At the r2SCAN+U+rVV10 shifted to the HSE06 gap level, TiH$_{2}$I$_{3}$ (P6$_{3}$/mmc, #194) shows a n(E ⊥ c) at 589 nm of 2.23 and a refractive index along the c axis at 589 nm of 2.42.
According to r2SCAN with HSE06 band edges, Ti substituting for Ta (TiTa) in Ta$_{3}$LiO$_{8}$ (C2/c, #15) (8f (0.24, 0.09, 0.75), growth conditions giving the lowest defect formation energy) has an energy of defect formation with the Fermi level at the gap centre of 0.45 eV.
At the r2SCAN+rVV10 level, Zn$_{0.69}$W$_{0.19}$Ge$_{0.12}$O$_{1.5}$ glass (remark: a learned potential made the glass) shows an ion-clamped dielectric constant of 3.79 and a static relative permittivity of 12.5.
According to r2SCAN+rVV10, Rb3Ac3UTe8 (R-3m) has an onset of opposite-spin states below the top of the valence band of 0.52 eV and an opposite-spin conduction band edge above the CBM of 1.01 eV.
According to HSE06, Rb5Ce2F12 (C2/m) has a computed electronic band gap of 0.24 eV.
At the HISS level, Os$_{2}$NpSi$_{2}$ (I4/mmm, #139) shows a density of states within about 0.2 eV of the Fermi energy of 0.369 states/eV per atom, a spin polarization near the Fermi level of 2.71 % and a max. atomic spin moment m$_{s}$ of 3.706 Bohr magnetons.
According to r2SCAN, Co$_{3}$Ge$_{2}$As (P-62m, #189) has a formation energy of -0.05 eV atom⁻¹.
According to r2SCAN+rVV10, Mg$_{3}$Cs$_{2}$Te$_{4}$ (Ibam, #72) has a rigidity modulus of 12 GPa and a modulus of elasticity in tension of 29 GPa.
At the r2SCAN level, Pt$_{3}$SrGe (I4mm, #107) shows a bulk modulus K of 134 GPa.
At the r2SCAN level, IrCa$_{3}$N$_{3}$ (Cmcm, #63) shows a plasma frequency ω$_{p}$ of 1.50 eV, a root mean square (RMS) electron velocity on the Fermi surface of 1.76 ×10⁵ m/s, a figure of merit ρ$_{0λ}$ of 41.9 ×10⁻¹⁶ Ω m², a smallest principal plasma frequency of 0.69 eV, a maximum plasma frequency of 1.77 eV and a resistivity × MFP along the best axis of 29.5 ×10⁻¹⁶ Ω m².
According to r2SCAN, TlAs$_{2}$O$_{6}$ (P-31m, #162) (for T = 300 K) has a single-grain lattice thermal conductivity κ$_{l}$ (a axis, 100 nm grain) of 6.9 W/(m K), a lattice thermal conductivity κ$_{L}$ of an individual 100 nm crystallite along the b axis of 6.9 W/(m K) and a κ$_{L}$ ∥ c (within one 100 nm grain) of 0.56 W/(m K).
According to r2SCAN, delta-BIBO has a centre of the most intense infrared absorption band of 1247 cm-1, an intensity of the strongest IR band of 880 km/mol, a combined IR intensity of all vibrational modes of 11241 km/mol and a maximum polar LO phonon wavenumber of 1331 cm-1.
According to r2SCAN + SOC, holes in Zr$_{3}$Ba$_{4}$O$_{10}$ (I4/mmm, #139) has a thermopower at 900 K for a doping level of 1e+18 cm⁻³ of 852 μV K⁻¹, a thermopower at 900 K for a doping level of 1e+19 cm⁻³ of 653 μV K⁻¹, a thermopower at 900 K for a doping level of 1e+20 cm⁻³ of 455 μV K⁻¹ and a thermopower at 900 K for a doping level of 1e+21 cm⁻³ of 258 μV K⁻¹.
According to r2SCAN, Sc5ZrCo6 (Cmmm) has a bulk modulus K of 108 GPa.
According to r2SCAN+rVV10, Tl4GeSiS6 (P1) has a convex hull distance ΔE$_{hull}$ of 1 meV per atom, a cohesive energy (E$_{coh}$) of 3.66 eV atom⁻¹, a theoretical density of 5.89 g/cc and a formation energy with SOC of -0.543 eV atom⁻¹.
According to r2SCAN, Zn$_{8}$CuRh$_{2}$ (Immm, #71) has an interband part of Im ε(ω) at a photon energy of 0.5 eV of 103, an interband part of Im ε(ω) at a photon energy of 0.75 eV of 74, an interband part of Im ε(ω) at a photon energy of 1 eV of 42, an interband part of Im ε(ω) at a photon energy of 1.25 eV of 32, an interband part of Im ε(ω) at a photon energy of 1.5 eV of 23 and an interband part of Im ε(ω) at a photon energy of 2 eV of 14.